According to r2SCAN, 155Gd Mössbauer spectroscopy of GdPdAl [P$\bar{6}$2m] has a gadolinium isomer shift δ$_{IS}$ (rel. to source in SmPd$_{3}$ matrix) of 0.26 mm/s, a nuclear quadrupole coupling constant of gadolinium of -2.94 mm/s, an electric field gradient V$_{zz}$ at Gd of -6.67 ×10²¹ V/m² and a Gd-site field-gradient asymmetry parameter of 0.86.